Crystal & Symmetry & measured & Functional & Remark & Result \\
\hline
Mg2HgCdSe4 & P3 & - & PET-OMat-S+D3(BJ) (machine-learned potential) & - & Hill-averaged shear modulus G$_H$ 14.43 GPa; E$_{VRH}$ 39.41 GPa; highest Gamma-point phonon wavenumber of the calculated cell 306.7 cm^-1; ΔE vs. P3m1 order 0.572 meV/atom; ν$_H$ 0.366; speed of sound (longitudinal, polycrystalline) 3.647 km/s \\
ordered GaP$_{0.25}$As$_{0.5}$Sb$_{0.25}$ & I$\bar{4}$, no. 82 & - & GFN1-xTB (tight binding) & - & Hill-averaged shear modulus G$_H$ 29.22 GPa; E$_{VRH}$ 75.35 GPa; elastic stiffness c11 86.91 GPa; elastic stiffness c12 46.09 GPa; elastic stiffness c13 46.03 GPa; elastic stiffness c33 85.94 GPa \\
ordered Ga$_{0.8}$Al$_{0.2}$N & R3m, no. 160 & - & GFN1-xTB (tight binding) & - & Hill-averaged shear modulus G$_H$ 53.83 GPa; E$_{VRH}$ 136.4 GPa; elastic stiffness c11 178.9 GPa; elastic stiffness c12 62.27 GPa; elastic stiffness c13 51.60 GPa; elastic stiffness c33 189.2 GPa \\
VCr$_3$S$_6$ & R$\bar{3}$, no. 148 & - & PBEsol & not the ground state & Hill-averaged shear modulus G$_H$ 56.23 GPa; E$_{VRH}$ 136.2 GPa; elastic stiffness c11 156.3 GPa; elastic stiffness c12 48.15 GPa; elastic stiffness c13 44.92 GPa; elastic stiffness c33 124.5 GPa \\
Al2Pt3Cu2 & R3m & - & PET-OMat-S (machine-learned potential) & - & Hill-averaged shear modulus G$_H$ 54.95 GPa; E$_{VRH}$ 148.3 GPa; elastic stiffness c11 234.0 GPa; elastic stiffness c12 129.1 GPa; elastic stiffness c13 114.4 GPa; elastic stiffness c33 293.6 GPa \\
AgZn$_2$AlTe$_4$ & I$\bar{4}$2m, no. 121 & - & MACE-MPA-0 (machine-learned potential) & - & Hill-averaged shear modulus G$_H$ 17.00 GPa; E$_{VRH}$ 44.83 GPa; elastic stiffness c11 54.72 GPa; elastic stiffness c12 33.87 GPa; elastic stiffness c13 34.66 GPa; elastic stiffness c33 54.43 GPa \\
Cs2POF5 & I4mm & - & PBEsol & - & Hill-averaged shear modulus G$_H$ 6.71 GPa; E$_{VRH}$ 17.99 GPa; elastic stiffness c11 27.10 GPa; elastic stiffness c12 14.37 GPa; elastic stiffness c13 14.53 GPa \\
SbGaO$_3$ & Pnma, no. 62 & - & PET-OMat-S (machine-learned potential) & - & Hill-averaged shear modulus G$_H$ 65.04 GPa; E$_{VRH}$ 169.9 GPa; ν$_H$ 0.306; speed of sound (longitudinal, polycrystalline) 5.878 km/s; S-wave velocity of the polycrystalline material 3.108 km/s; Debye temperature from elastic constants 454.2 K \\
ordered Ta$_{2.5}$Nb$_{1.5}$Pt & Amm2, no. 38 & - & MACE-MPA-0 (machine-learned potential) & - & Hill-averaged shear modulus G$_H$ 55.53 GPa; E$_{VRH}$ 152.4 GPa; highest Gamma-point phonon wavenumber of the calculated cell 186.7 cm^-1; ΔH$_{mix}$ relative to Nb$_4$Pt (Fmmm) and Ta$_4$Pt (Fmmm) -0.771 meV/atom; ν$_H$ 0.372; speed of sound (longitudinal, polycrystalline) 4.295 km/s \\
Mg$_2$ScPd$_2$ & C2/m, no. 12 & - & PET-OMAD-S (machine-learned potential) & - & Hill-averaged shear modulus G$_H$ 18.99 GPa; E$_{VRH}$ 53.14 GPa; ν$_H$ 0.399; speed of sound (longitudinal, polycrystalline) 4.390 km/s; S-wave velocity of the polycrystalline material 1.798 km/s; Debye temperature from elastic constants 234.2 K \\
ordered Ba$_{0.5}$Sr$_{0.25}$Ca$_{0.25}$Se & Cmmm, no. 65 & - & PET-OMat-S+D3(BJ) (machine-learned potential) & - & Hill-averaged shear modulus G$_H$ 25.71 GPa; E$_{VRH}$ 64.14 GPa; highest Gamma-point phonon wavenumber of the calculated cell 173.1 cm^-1; ΔH$_{mix}$ relative to Ba$_3$CaSe$_4$ (Cmmm) and Sr$_3$CaSe$_4$ (Cmmm) 37.42 meV/atom; ν$_H$ 0.247; speed of sound (longitudinal, polycrystalline) 4.072 km/s \\
Fe$_5$Co$_2$Pt & R3m, no. 160 & - & EAM (force field) & - & Hill-averaged shear modulus G$_H$ 83.46 GPa; E$_{VRH}$ 222.1 GPa; elastic stiffness c11 365.6 GPa; elastic stiffness c12 160.5 GPa; elastic stiffness c13 129.9 GPa; elastic stiffness c33 394.1 GPa \\
Hf$_8$FeCoZn$_2$ & I4/mmm, no. 139 & - & PET-OMat-S (machine-learned potential) & - & Hill-averaged shear modulus G$_H$ 49.22 GPa; E$_{VRH}$ 129.2 GPa; elastic stiffness c11 168.7 GPa; elastic stiffness c12 96.42 GPa; elastic stiffness c13 89.28 GPa; elastic stiffness c33 149.8 GPa \\
C$_8$H$_6$O$_2$ & P2$_1$/c, no. 14 & - & rVV10 & - & Hill-averaged shear modulus G$_H$ 4.73 GPa; E$_{VRH}$ 12.35 GPa; ν$_H$ 0.305 \\
SOD-magnesium oxide & - & MgO (cubic, Fm-3m): Young's modulus = 300 GPa (polycrystal, 293 K); MgO (periclase (rocksalt), Fm-3m): shear modulus = 130.2 GPa (298 K, adiabatic); MgO (rock salt, Fm-3m): Poisson's ratio = 0.18 (293 K) & PET-OMAD-S (machine-learned potential) & - & Hill-averaged shear modulus G$_H$ 31.19 GPa; E$_{VRH}$ 84.47 GPa; elastic stiffness c11 182.4 GPa; elastic stiffness c12 53.66 GPa; elastic stiffness c44 18.30 GPa; ν$_H$ 0.354 \\
ZrV$_2$N & P4/nmm, no. 129 & - & PET-MAD-S 1.6 (machine-learned potential) & - & Hill-averaged shear modulus G$_H$ 69.85 GPa; E$_{VRH}$ 187.2 GPa; elastic stiffness c11 334.6 GPa; elastic stiffness c12 155.8 GPa; elastic stiffness c13 121.5 GPa; elastic stiffness c33 297.3 GPa \\
YWN3 & P21/m & - & r2SCAN & - & Hill-averaged shear modulus G$_H$ 45.21 GPa; E$_{VRH}$ 118.0 GPa; ν$_H$ 0.305; speed of sound (longitudinal, polycrystalline) 4.908 km/s; S-wave velocity of the polycrystalline material 2.602 km/s \\
MgLaNi$_2$P$_2$ & P$\bar{3}$m1, no. 164 & - & MACE-MPA-0 (machine-learned potential) & - & Hill-averaged shear modulus G$_H$ 46.77 GPa; E$_{VRH}$ 119.8 GPa; elastic stiffness c11 208.3 GPa; elastic stiffness c12 78.25 GPa; elastic stiffness c13 64.36 GPa; elastic stiffness c33 83.68 GPa \\
KPbF$_3$ & Pm$\bar{3}$m, no. 221 & - & SevenNet-l3i5 (machine-learned potential) & - & Hill-averaged shear modulus G$_H$ 16.23 GPa; E$_{VRH}$ 43.18 GPa; elastic stiffness c11 91.83 GPa; elastic stiffness c12 17.60 GPa; elastic stiffness c44 8.62 GPa; ν$_H$ 0.330 \\
LuHOSe & P2$_1$/m, no. 11 & - & SevenNet-0 (machine-learned potential) & - & Hill-averaged shear modulus G$_H$ 29.04 GPa; E$_{VRH}$ 77.66 GPa; ν$_H$ 0.337; speed of sound (longitudinal, polycrystalline) 4.088 km/s; S-wave velocity of the polycrystalline material 2.026 km/s; Debye temperature from elastic constants 269.2 K \\
Ag$_4$Al & Immm, no. 71 & - & PET-OMAD-S (machine-learned potential) & - & Hill-averaged shear modulus G$_H$ 28.27 GPa; E$_{VRH}$ 78.16 GPa; ν$_H$ 0.382; speed of sound (longitudinal, polycrystalline) 3.988 km/s; S-wave velocity of the polycrystalline material 1.742 km/s; Debye temperature from elastic constants 230.8 K \\
Pt4Co4Ga & I4/mmm & - & MACE-MPA-0 (machine-learned potential) & - & Hill-averaged shear modulus G$_H$ 91.12 GPa; E$_{VRH}$ 239.4 GPa; elastic stiffness c11 329.0 GPa; elastic stiffness c12 127.1 GPa; elastic stiffness c13 177.6 GPa; elastic stiffness c33 307.7 GPa \\
PbGe$_3$O$_8$ & R$\bar{3}$, no. 148 & - & MACE-MPA-0 (machine-learned potential) & - & Hill-averaged shear modulus G$_H$ 96.03 GPa; E$_{VRH}$ 245.2 GPa; highest Gamma-point phonon wavenumber of the calculated cell 677.4 cm^-1; ν$_H$ 0.277; speed of sound (longitudinal, polycrystalline) 6.394 km/s; S-wave velocity of the polycrystalline material 3.553 km/s \\
ordered GaP$_{0.8}$Sb$_{0.2}$ & R3m, no. 160 & - & PET-OMat-S (machine-learned potential) & - & Hill-averaged shear modulus G$_H$ 40.09 GPa; E$_{VRH}$ 99.72 GPa; elastic stiffness c11 120.0 GPa; elastic stiffness c12 37.15 GPa; elastic stiffness c13 32.51 GPa; elastic stiffness c33 139.9 GPa \\